- Ta3ZrC4 [Pm-3m, #221]: DFT (r2SCAN) DOS at EF 0.28 per eV per atom